DFT results

[PBEsol] ordered ZnS0.2Se0.8 in I-4: cell volume V (20 atoms) = 433.7 Å³, volume per atom = 21.68 Å³
[r²SCAN+SOC] HfIr in Cmmm: cell volume V (Z = 4) = 138.5 Å³